First-principles data

[HSE06 hybrid DFT] Ge2SiO6 (space group Pnnm): volume of the unit cell = 157.5 Å³, number of formula units Z = 2, volume per atom = 8.750 Å³
[rev-vdW-DF2] Ca2AgSbTe4 (space group Cmmm): volume of the unit cell = 482.9 Å³, number of formula units Z = 2
[r2SCAN meta-GGA] Mg17HgAl11 (space group Cm): volume of the unit cell = 1148 Å³, number of formula units Z = 2, volume per atom = 19.80 Å³
[optPBE-vdW] Ca2ZnAl6 (space group C2/m): volume of the unit cell = 368.9 Å³, number of atoms in the cell = 18